GaAl3P3As (Amm2) / BEEF-vdW / cell volume 345.2 Å³ / number of atoms in the cell 16
BaGdPd4Si4 (P4/mmm) / r2SCAN / unit-cell volume (Z = 1) 191.6 Å³ / volume per atom 19.16 Å³
RbNiH (Cmcm) / r2SCAN / volume of the unit cell (Z = 4) 260.2 Å³ / volume per atom 21.68 Å³
Mn3GaN (P4/mmm) / r2SCAN (remark: not the ground state) / unit cell volume 62.56 Å³ / number of atoms in the cell 5
Li7In (P-1) / HISS / volume of the unit cell (8 atoms) 156.0 Å³
YNiAl2 (Cmcm) / LAK / volume of the conventional unit cell (16 atoms) 290.4 Å³
CsRbCu4V2S8 (Pm) / r2SCAN / cell volume V 378.0 Å³ / number of formula units Z 1
HgAgBr2 (R3m) / PBEsol / volume of the conventional unit cell (hexagonal axes, Z = 3) 393.6 Å³ / volume per atom 32.80 Å³
ErCuSn (F-43m) / PBE / cell volume V 266.5 Å³ / number of atoms in the cell 12
HfMg (P-6m2) / PBE / unit cell volume 43.98 Å³ / number of formula units Z 1
MnWN2 (P63/mmc) / r2SCAN / volume of the conventional unit cell (Z = 2) 80.72 Å³
ZrWPBr (Pmm2) / PBE / volume of the conventional unit cell 99.36 Å³ / number of formula units Z 1
CuCr4AlS8 (F-43m) / PBE / conventional cell volume (56 atoms) 988.4 Å³
TaVPd2Si4 (P4/mmm) / HSE06 / unit cell volume 109.9 Å³ / number of formula units Z 1 / volume per atom 13.73 Å³
KRbNaHoF6 (P4_2/mmc) / SevenNet-l3i5 (machine-learned potential) / conventional cell volume (Z = 2) 360.5 Å³ / volume per atom 18.03 Å³
CdZnO2 (P4/mmm) / LDA / volume of the conventional unit cell 46.74 Å³ / number of formula units Z 1 / volume per atom 11.68 Å³